DFT results

When Sc3InN4 (Pm-3m) is calculated with DFT-PBE, the volume of the unit cell is 96.20 Å³, the number of formula units Z is 1 and the volume per atom is 12.03 Å³.
We ran SevenNet-l3i5 (machine-learned potential) on CsK2Br3 (Immm) and found that its volume of the unit cell (12 atoms) is 507.8 Å³.
We ran AM05 on Hf3Mo (Immm) and found that its volume of the unit cell is 157.1 Å³ and its number of formula units Z is 2.
When tetragonal Ba-Ca-Mg compound BaCa5Mg4 (#123) is calculated with DFT-r2SCAN, the volume of the unit cell is 356.8 Å³, the number of formula units Z is 1 and the volume per atom is 35.68 Å³.
We ran rev-vdW-DF2 on orthorhombic lead selenide PbSe (#63) and found that its volume of the unit cell is 229.6 Å³, its number of formula units Z is 4 and its volume per atom is 28.70 Å³.
When orthorhombic LaNO2Ti (#51) is calculated with MACE-MPA-0 (machine-learned potential), the volume of the unit cell is 124.8 Å³ and the number of formula units Z is 2.
We ran DFT-PBEsol on orthorhombic tin hafnium oxide Sn3HfO8 (#47) and found that its volume of the unit cell is 147.0 Å³, its number of atoms in the cell is 12 and its volume per atom is 12.25 Å³.
We ran DFT-HSE06 on rhombohedral ordered Cd0.75Hg0.25S0.75Te0.25 (#160) and found that its volume of the unit cell (hexagonal axes, 24 atoms) is 668.4 Å³ and its volume per atom is 27.85 Å³.
When hexagonal cadmium tantalum aluminum boride Cd2TaAlB8 (#191) is calculated with DFT-HSE06, the volume of the unit cell is 120.5 Å³ and the number of atoms in the cell is 12.
When WMo2CrN4 (P-6m2) is calculated with PET-OMat-S (machine-learned potential), the volume of the unit cell (8 atoms) is 77.61 Å³.
We ran SevenNet-l3i5+D3(BJ) (machine-learned potential) on tetragonal N2OZr2 (#139) and found that its volume of the unit cell is 180.6 Å³ and its number of atoms in the cell is 10.
When orthorhombic C2Ge3Ta2Zr3 (#69) is calculated with DFT-r2SCAN, the volume of the unit cell is 666.6 Å³ and the number of formula units Z is 4.
When cubic magnesium scandium oxide MgSc2O4 (#227) is calculated with PET-MAD-S 1.6 (machine-learned potential), the volume of the unit cell is 668.8 Å³, the number of formula units Z is 8 and the volume per atom is 11.94 Å³.
We ran PET-OMAD-S (machine-learned potential) on chalcopyrite As2CdSn (#122) and found that its volume of the unit cell (Z = 4) is 448.0 Å³.
We ran DFT-r2SCAN on orthorhombic lithium scandium niobium nitride LiSc2NbN4 (#42) and found that its volume of the unit cell (32 atoms) is 349.7 Å³.
When monoclinic rhodium indium gallium antimonide RhIn15Ga16Sb32 (#5) is calculated with r2SCAN+rVV10, the volume of the unit cell (128 atoms) is 3982 Å³.